Within WC, NbLaCa2O6 (R3, rhombohedral) is found to have a directionally averaged hole effective mass (harmonic mean) of 3.125 m_e.